Q: What does OFR2 give for francium magnesium iodide (FrMgI3) (space group P6_3/mmc)?
A: The unit cell volume (Z = 2) is 400.2 Å³ and the volume per atom is 40.02 Å³.

Q: What does r2SCAN meta-GGA give for Na4LiMg2AlF12 (space group R3)?
A: The volume of the conventional unit cell (hexagonal axes) is 656.4 Å³ and the number of atoms in the cell is 60.

Task: estimate the HSE06 hybrid DFT result for BaCaMgMoO6 (space group F-43m).
Answer: unit cell volume (40 atoms) 498.6 Å³ and volume per atom 12.47 Å³

Q: What does r2SCAN meta-GGA give for Pr2SnSi2Se8 (space group Cc)?
A: The unit-cell volume (Z = 4) is 1434 Å³.

Q: What does AM05 give for InAlGaAs3 (space group C2221)?
A: The conventional cell volume (24 atoms) is 590.7 Å³.

Task: estimate the r²SCAN+U result for CsMoP2O7 (space group P2_1/c).
Answer: cell volume V 668.4 Å³ and number of atoms in the cell 44

Task: estimate the SevenNet-0 (machine-learned potential) result for CoIn2 (space group P4/mmm).
Answer: cell volume (3 atoms) 59.18 Å³

Q: What does GFN1-xTB (tight binding) give for HfSi2N4 (space group I-42d) (remark: doubtful: it relaxed to a cell whose proportions differ from the given one's by over 8%)?
A: The unit cell volume is 323.5 Å³, the number of atoms in the cell is 28 and the volume per atom is 11.55 Å³.